Computed values

[r2SCAN+rVV10] orthorhombic Sr2Ta2O7 (010) covered by fluorite-type PrH2 (110) (remark: this method failed a lab check: work of separation): interfacial work of separation = 1.66 J m-2